Calculated properties

## TiN (110)/1L Bi2Te3 contact
r²SCAN+rVV10 with HSE06 band edges results
remark: this method failed a lab check: a barrier's change between two contacts, against spectra
p-type barrier height: 1.54 eV

## 4H-SiC channel with an a-Si0.9Zr0.1O2 dielectric
r²SCAN with hybrid band edges results
remark: a learned potential made the glass
valence-edge offset (barrier for holes from the semiconductor into the insulator): 3.555 eV